Calculated properties

crystal & symmetry & functional & result \\
\hline
Bi4PbTe7 & P-3m1 & optB86b-vdW & cell volume 415.2 Å³; number of formula units Z 1 \\
Cu2CeCl6 & R3 & r2SCAN+rVV10 & unit-cell volume (hexagonal axes) 661.8 Å³; number of atoms in the cell 27 \\
NbMgN2 & R-3m & r2SCAN & unit cell volume (hexagonal axes) 125.1 Å³; number of formula units Z 3 \\
Al2Au2La & P4/nmm & r2SCAN & cell volume 207.6 Å³; number of atoms in the cell 10 \\
double perovskite NbScBa2O6 & Fm-3m & r2SCAN & cell volume V (40 atoms) 559.2 Å³ \\
HfVPd10 & C2/m & PET-OMat-S (machine-learned potential) & conventional cell volume 370.0 Å³; number of formula units Z 2; volume per atom 15.42 Å³ \\
Sc2NiSb & Amm2 & OFR2 & cell volume 157.9 Å³; number of formula units Z 2; volume per atom 19.74 Å³ \\
SnZn12Mg3Se16 & I-4m2 & r2SCANh & unit cell volume (64 atoms) 1549 Å³ \\
B2 CsI & - & PBEsol & conventional cell volume (Z = 1) 91.93 Å³ \\
Al5Fe7Y & Imm2 & PBE & cell volume V (Z = 2) 361.1 Å³; volume per atom 13.89 Å³ \\
AlInS3 & R-3c & MACE-MPA-0 (machine-learned potential) & unit cell volume (hexagonal axes, 30 atoms) 590.7 Å³; volume per atom 19.69 Å³ \\
CdZnCuMgSe4 & I-4 & PET-OMAD-S (machine-learned potential) & volume of the unit cell 382.8 Å³; number of atoms in the cell 16 \\
Zr3S4Te2 & P3m1 & rev-vdW-DF2 & unit cell volume (Z = 1) 224.1 Å³ \\
orthorhombic BeSiN2 & Pna21 & r2SCAN & unit cell volume (Z = 4) 133.3 Å³ \\
Co2TaB2 & Fmmm & PET-OMat-S (machine-learned potential) & cell volume V 192.9 Å³; number of atoms in the cell 20 \\
In9AuNi5 & P31m & HSE06 & unit cell volume (15 atoms) 274.9 Å³ \\
Al3Sc3YN7 & R3m & PBEsol & unit cell volume (hexagonal axes, 42 atoms) 436.4 Å³ \\
B2 FeCo & Pm-3m & PET-OMat-S (machine-learned potential) & cell volume 22.96 Å³; number of atoms in the cell 2 \\
Ga2CdZr & P4/mmm & r2SCAN+SOC & conventional cell volume (4 atoms) 72.84 Å³; volume per atom 18.21 Å³ \\
PbSnIn2Ag8Sb4 & Cmmm & SevenNet-l3i5 (machine-learned potential) & unit cell volume 756.3 Å³; number of atoms in the cell 32; volume per atom 23.64 Å³ \\
Sn3PtBa & I4mm & mBEEF & conventional cell volume (Z = 2) 266.6 Å³ \\
La2NP & R-3m & r2SCAN & cell volume V (hexagonal axes) 274.8 Å³; number of formula units Z 3 \\
W3Se2Br12 & C2/m & r2SCAN+rVV10 & unit cell volume (34 atoms) 982.9 Å³; volume per atom 28.91 Å³ \\
CuMg3O4 & R-3m & PBEsol & unit-cell volume (hexagonal axes) 448.1 Å³; number of formula units Z 6 \\
SnSe & Pnma & r2SCAN+rVV10 & volume of the conventional unit cell 447.8 Å³; number of atoms in the cell 16; volume per atom 27.99 Å³ \\
CoB & Pnma & PET-OMat-S (machine-learned potential) & unit cell volume 62.15 Å³; number of formula units Z 4; volume per atom 7.769 Å³ \\
Mg4SrAsP7 & P1 & PET-OMAD-S (machine-learned potential) & volume of the unit cell 255.6 Å³; number of atoms in the cell 13; volume per atom 19.66 Å³ \\
MgIn2Sn5 & Imm2 & r2SCAN & cell volume 419.8 Å³; number of formula units Z 2; volume per atom 26.24 Å³ \\
Sc4Si3GeO14 & R-3m & PBEsol & cell volume (hexagonal axes) 617.6 Å³; number of formula units Z 3; volume per atom 9.358 Å³ \\
PtV5 & Cmmm & PBEsol & unit cell volume (Z = 2) 158.3 Å³; volume per atom 13.19 Å³ \\
Sn3GaBa2H & P3m1 & r2SCAN & volume of the conventional unit cell 205.1 Å³; number of atoms in the cell 7 \\
ceria (CeO2) & Fm-3m & LDA & unit cell volume 154.5 Å³; number of formula units Z 4 \\